First-principles data

Formula & Symmetry & Method & Calculated SOC-corrected band gap [eV] \\
\hline
Zr2CuSb3 & P-4m2 & HSE06 hybrid DFT & 0.00 \\